Calculated properties

formula & symmetry & theory & N(E$_F$) [per eV per atom] \\
\hline
Mn$_3$CP & Cmcm, #63 & r2SCAN & 0.42 \\
FeMnHf & Imma, #74 & r2SCAN & 0.57 \\
AlZn$_2$Rh & I-4m2, #119 & r2SCAN & 0.31 \\
Ru$_2$MoV$_3$ & P4/mmm, #123 & r2SCAN & 0.73 \\
Cu$_2$Pt$_5$Fe & I4/mmm, #139 & r2SCAN & 0.50 \\
GaCuMn & P6$_3$/mmc, #194 & r2SCAN & 0.28 \\
RhMgSc$_2$ & P4/mmm, #123 & r2SCAN & 0.68 \\
Pd$_4$Sr$_4$Si$_3$ & C2/c, #15 & r2SCAN & 0.40 \\
Pt$_3$NiSr$_2$Si$_4$ & P-4m2, #115 & r2SCAN & 0.46 \\
InAg$_2$Ba$_2$ & P4/mbm, #127 & r2SCAN & 0.75 \\
Al$_3$GaAg$_4$Ca$_2$ & P-4m2, #115 & r2SCAN & 0.43 \\
Zr3NbZn2 & Cmmm & r2SCAN & 0.99 \\